Calculated properties

Compound, Space group, Theory, Result
Ta3MoMn2, "P4/mmm, tetragonal", r2SCAN, average Ta Bader charge 0.68 e; average Mo Bader charge -0.62 e; average Mn Bader charge -0.71 e
PtNiSi, P4/nmm, HSE06, lowest optical phonon frequency at Γ (imaginary shown as negative) 106.3 cm⁻¹